DFT results

Compound; Symmetry; System; Functional; Remark; Result
NiB; Cmcm; -; r2SCAN meta-GGA; -; ħω_ph at 50% of cumulative ρ(77 K) 22 meV
AlNi₄PdP; P4/mmm; -; PBEsol+DMFT; -; "maximum long-time d-shell magnetic moment in the paramagnetic phase 0.022 μ_B; largest instantaneous d-electron local moment 0.983 μ_B"
In₂TeS₂; I4₁md; electron transport; r²SCAN with spin–orbit coupling; -; "maximum S²σ/τ at 300 K 2.0 ×10¹⁰ W/(m K² s); maximum S²σ/τ at 600 K 8.3 ×10¹⁰ W/(m K² s); maximum S²σ/τ at 900 K 16 ×10¹⁰ W/(m K² s)"
MnRb₃Cl₆; P2₁/c; -; r²SCAN+U+rVV10; -; "electron effective mass perpendicular to the ab plane 3.1 m₀; conduction-band effective mass along b 13 m₀; m_e* along a 16 m₀"
Zn₂FeZr₆(101̄0) surface; P6̄2m; top layer Zr, then Zn; r2SCAN meta-GGA; -; magnetic moment within the atomic spheres of the uppermost Fe atoms 1.25 μ_B
Ga₅In₂Ag₄; Immm; -; r2SCAN meta-GGA; -; "absorption cross section per unit volume of a small sphere in water from 400 to 700 nm 7.6 μm²/μm³; absorption cross section per unit volume of a small sphere in water from 700 to 1350 nm 1.8 μm²/μm³"
ReMgPb₂O₆; Fm3̄m; -; r2SCAN meta-GGA; -; "stiffness matrix element C11 219 GPa; stiffness matrix element C12 109 GPa; stiffness matrix element C44 73.7 GPa"
RhYGe; Pnma; -; r2SCAN meta-GGA; -; bulk modulus B 127 GPa
V₂MgO₄; I4₁/amd; at 5 GPa; SCAN; -; net spin moment 0.00 μ_B/atom
trirutile Ta₂CoO₆; -; at 600 K; r²SCAN+U; -; "κ_L along a 3.4 W/m·K; phonon thermal conductivity along b 3.4 W/m·K; phonon thermal conductivity parallel to c 3.1 W/m·K"
K₃Rb₂IO₆; C2/m; -; r2SCAN meta-GGA; -; "hole effective mass at 20° from the c axis 5.6 m₀; hole effective mass m_h* at 20° from the (100) normal 16 m₀; hole mass along the b-axis 43 m₀"
Cd₂CaSe₂S; Cmc2₁; -; the study of doping limits (r²SCAN+rVV10, against HSE06's band edges); -; n-type doping limit below the conduction band minimum 0.09 eV
PtNi2Cu2Al5; P4mm; -; r²SCAN-L; -; average volume per atom 12.8 A^3/atom
Pb (111) coating on MgF₂ (100); -; -; r²SCAN+rVV10; this method failed a lab check: a work of adhesion's change between two substrates; "interfacial work of separation 0.23 J/m^2; work of adhesion (capped at twice the metal surface energy) 0.23 J/m^2; contact angle (CA) 121 deg"
ordered Mg₀.₅Zn₀.₅O; R3̄m; electron transport; HSE06 with spin–orbit coupling; -; "thermoelectric power (TEP) at 600 K with doping of 1e+18 per cubic centimetre -429 μV/K; thermoelectric power (TEP) at 600 K with doping of 1e+19 per cubic centimetre -237 μV/K; thermoelectric power (TEP) at 600 K with doping of 1e+20 per cubic centimetre -83 μV/K"
TlN₂H₆F; C2/c; -; r²SCAN+rVV10; -; average volume per atom 10.4 A^3/atom
AlLaO₃; C2/c; -; r2SCAN meta-GGA; -; net spin moment 0.00 μ_B/atom
CsGdTe2; R-3m; -; r²SCAN+rVV10; -; largest on-site spin moment (sphere-integrated) 7.03 μ_B
MgPbSrH₆; P3m1; +3.6% shear strain between [0001] and [1-100]; r2SCAN meta-GGA; -; "optical transition energy (median) 4.794 eV; E(ε) − E(0) 1.099 meV/atom; shearing stress (τ) 0.805 GPa"
SnInSb; P3m1; -; r2SCAN meta-GGA; -; "temperature coefficient of resistance (TCR) at 300 K 0.34 % per K; resistivity ρ at T = 77 K 4.4 μΩ·cm; electrical resistivity ρ at 300 K of a 8 nm wire oriented along the most favourable of the three axes 39 μΩ·cm; current-weighted electron mean free path at 300 K 8.4 nm; Drude lifetime τ_D at T = 300 K 6.7 fs; Wiedemann–Franz electronic thermal conductivity at 300 K 37 W/m·K"
PtLa₂Ca; Cmcm; -; r2SCAN meta-GGA; -; calculated band gap 0.00 eV
RhMg₅; C2/m; -; r2SCAN meta-GGA; -; "average partial charge on magnesium by Bader partitioning 0.97 e; average partial charge on rhodium by Bader partitioning -4.83 e"
shimazakiite-4O (Ca₂B₂O₅); -; -; r2SCAN meta-GGA; -; "root mean square displacement (RMSD) of O along the crystallographic a axis at 298 K 0.110 angstrom; u_rms(O) along b at 298 K 0.088 angstrom; 298 K rms displacement ⟨u_c²⟩^(1/2) of oxygen atoms 0.086 angstrom"
PbHfO3; Pbam; -; r2SCAN meta-GGA; -; "stiffness matrix element C44 77.9 GPa; stiffness matrix element C55 69.9 GPa; stiffness matrix element C66 85.6 GPa"